First-principles data

Within HSE06, In on Hf's site next to interstitial Li in monoclinic HfO2 (P21/c) is found to have a metastable acceptor ionization energy (0/-) of 5.64 eV and a metastable (0/-) defect level below the bottom of the conduction band of 0.05 eV.